Calculated properties

NdCoSi2 in Cmcm
functional: r2SCAN
critical temperature Tc (Coulomb pseudopotential μ* = 0.10, 4f moments excluded): 3.6 K
critical temperature Tc (Coulomb pseudopotential μ* = 0.16, 4f moments excluded): 1.5 K

Ra3CoO5 (radium cobalt oxide) in I4/mcm
functional: r²SCAN+U
m* of holes parallel to the (001) plane: 0.86 m_e

Cu2HfO4 (copper hafnium oxide) in P-1
functional: r2SCAN
crystal density: 8.05 g/cm3
energy relative to competing phases: 69 meV atom⁻¹
cohesive energy (E_coh): 5.65 eV atom⁻¹

Ca-Cu-Bi compound CaCuBi in P63/mmc, hole-type charge carriers
functional: r²SCAN + SOC
remark: The undoped crystal's own electrons and holes change the coefficient by 10 μV/K or more up to 10²⁰ per cm³ at 300 K, up to 10²⁰ at 600 K and up to 10²⁰ at 900 K, and the second set's often at heavier doping and lower temperature too. Those values, of which some even have their sign reversed, hang on the overlap, and on giving electrons and holes the same relaxation time. r2SCAN can close a real gap
thermopower S with 1e+18 carriers/cm³ at 900 K: -50 uV/K
thermopower S with 1e+19 carriers/cm³ at 900 K: -47 uV/K
thermopower S with 1e+20 carriers/cm³ at 900 K: -17 uV/K

Ni9Al2Te in P4/mmm
functional: r2SCAN
d(log moment)/d(log volume): 3.42
bulk modulus: 188 GPa

amorphous Zr76La24 oxide
functional: r²SCAN+rVV10
remark: a learned potential made the glass
harmonic cV at 100 K: 0.173 kJ/(kg K)
harmonic cV at 150 K: 0.266 kJ/(kg K)
harmonic cV at 200 K: 0.336 kJ/(kg K)
harmonic cV at 250 K: 0.387 kJ/(kg K)
harmonic cV at room temperature: 0.422 kJ/(kg K)
harmonic cV at 400 K: 0.467 kJ/(kg K)

Zr-Pt-Zn-In compound Zr3Pt3ZnIn2 in Amm2
functional: r2SCAN
mean interband ε″ (800–2500 nm): 23

KTlOsF6 in C2
functional: r2SCAN
valence band effective density of states Nv at room temperature: 8e+20 cm^-3
separation of the two highest valence bands in the VBM spin channel: 2.95 eV
energy spacing ΔE between the α- and β-spin valence-band tops: 0.61 eV

C8H12O4 in P-1
functional: r²SCAN+rVV10
me* at 13° from [01−1]: 3.2 m_e
me* at 15° from [011]: 5.9 m_e
electron effective mass m* along a direction tilted 12° from the reciprocal axis a*: 20 m_e

Pd-Pt-Cu compound Pd2Pt3Cu in C2/c
functional: r2SCAN
imaginary part of the dielectric constant due to interband transitions at 0.5 eV: 185
imaginary part of the dielectric constant due to interband transitions at 0.75 eV: 108
imaginary part of the dielectric constant due to interband transitions at 1 eV: 63
imaginary part of the dielectric constant due to interband transitions at 1.25 eV: 39
imaginary part of the dielectric constant due to interband transitions at 1.5 eV: 29
imaginary part of the dielectric constant due to interband transitions at 2 eV: 19

Y2Ir3Si5 (yttrium iridium silicide) in Ibam
functional: r2SCAN
heat of formation: -1.05 eV atom⁻¹

KYbSiS4 in P21
functional: HSE06+D3
computed band-gap energy: 2.16 eV
experimental value: KYbSiS4 (monoclinic): band gap = 2.34 eV (single crystal)

YGaN2 in I-42d
functional: HSE06
computed band-gap energy: 3.56 eV

GdYCu2O4 (gadolinium yttrium copper oxide) in P-3m1
functional: r2SCAN
net magnetization: 0.00 μB per atom

BaAu2As2 (barium gold arsenide) in P21/m
functional: LDA
computed band-gap energy: 0.00 eV

double perovskite Cs2NaInF6, n-type carriers
functional: r²SCAN + SOC
peak relaxation-time-normalized power factor at room temperature: 3.1 ×10¹⁰ W/(m K² s)
peak relaxation-time-normalized power factor at 600 K: 8.5 ×10¹⁰ W/(m K² s)
peak relaxation-time-normalized power factor at 900 K: 15 ×10¹⁰ W/(m K² s)

Ca-Y-Zn-In compound CaYZnIn in P4mm
functional: r2SCAN
zinc electric field gradient (EFG) asymmetry parameter: 0.00
unsigned quadrupole coupling constant (QCC) of Zn: 9.03 MHz
highest pure quadrupole resonance frequency of zinc: 2.71 MHz

enargite Cu3AsS4, F substitutional on S (F_S), Wyckoff 2a (0, 0.83, 0.86), at the chemical potential limit that most favors the defect
functional: r²SCAN with HSE06 band edges
remark: further charges may be stable
formation energy in the -1 charge state with the Fermi level at the valence band maximum: 1.27 eV

Li2TlI2Cl in I-42m
functional: LDA
remark: doubtful: the cell and its end members may not have kept one structure
formation energy referenced to the P-4m2 phases of Li2TlI3 and Li2TlCl3: 28.79 meV atom⁻¹

Rh-Ag-In compound Rh4AgIn5 in P4/mmm
functional: r2SCAN
computed band-gap energy: 0.00 eV

ScIn2F5 (scandium indium fluoride) in C2/c
functional: r2SCAN
remark: has imaginary modes
softest phonon mode frequency (negative if unstable): -23 1/cm
max. phonon frequency: 552 1/cm
zone-center wavenumber νLO of the highest longitudinal mode: 552 1/cm

BeCdZn2S4 (beryllium cadmium zinc sulfide) in R3m
functional: r²SCAN+D3(BJ)-ATM
one-third of the trace of the high-frequency dielectric tensor: 5.365
long-wavelength index of refraction (isotropic average): 2.316
optical birefringence (extraordinary minus ordinary): 0.052

GaVO4 (gallium vanadium oxide) in C2/m, Si substitutional on Ga (Si_Ga), in the growth limit that most favours this defect
functional: r²SCAN with HSE06 band edges
remark: further charges may be stable
ΔHf (EF = E_VBM + Eg/2): 0.05 eV

C6H6Cl6FeO9Ru2 in P-1, at 1 GPa
functional: HSE06
computed band-gap energy: 3.16 eV

Mn-Pt-Cu compound MnPt12Cu3 in P4/mmm
functional: r2SCAN
ρλ product along the least favorable axis: 9.24 ×10⁻¹⁶ Ω m²
current spin polarization: 9 %

ZrSe3 (zirconium selenide) in P21/m, +1% equibiaxial strain in (001)
functional: rev-vdW-DF2
threshold energy for strong absorption (10 per micrometer): 1.331 eV
optical reflectance for 589 nm light: 35.87 %
real part of the complex refractive index at 589 nm: 3.672
extinction coefficient κ (λ = 589 nm): 1.037
real part of the complex refractive index at 193 nm: 1.145
extinction coefficient κ (λ = 193 nm): 2.048

Ba-Ir-Zn compound BaIrZn3 in P4/nmm
functional: r2SCAN
wavelength of the reflectance dip: 710 nm
reflectance at the dip minimum: 17 %

NiHfF6 (nickel hafnium fluoride) in R-3, for T = 300 K
functional: r²SCAN+U
a-axis lattice thermal conductivity: 3.9 W/m·K
lattice thermal conductivity along the b axis: 3.9 W/m·K
lattice thermal conductivity along [001]: 5.6 W/m·K

monolayer α-In2Se3 (tetrahedral In down) on PdBi2
functional: r²SCAN+rVV10 with HSE06 band edges
remark: this method failed a lab check: a barrier's change between two contacts, against spectra
Schottky barrier Φn: 0.158 eV
Schottky barrier Φp: 1.379 eV

Li2Ag8Pb5Mg5S20 in I-4
functional: r²SCAN+rVV10
heat of formation: -0.65 eV atom⁻¹

NaPdPS4 in I4/mcm, for T = 300 K
functional: r2SCAN
cubic anharmonicity of the forces at classical thermal amplitudes as a percentage of the harmonic term: 17
percent of heat-carrying phonon scattering due to four-phonon processes: 24
off-diagonal contribution to lattice thermal conductivity in percent: 12

HfNi5As in P4/mmm, on the lattice of TiNi5As
functional: PBEsol+DMFT
largest persistent d-electron local moment in the paramagnet: 0.041 Bohr magnetons
maximum short-time (τ = 0) d-shell moment: 1.014 Bohr magnetons
quasiparticle mass renormalisation: 1.225